TaSn₂S₃Se₃ in #156
functional: r2SCAN+D3(BJ)
average DOS within approximately ±0.4 eV of the Fermi level: 0.233 states/eV per atom

NbMoSe₄ in #164
functional: AM05
average DOS within approximately ±0.4 eV of the Fermi level: 0.400 states/eV per atom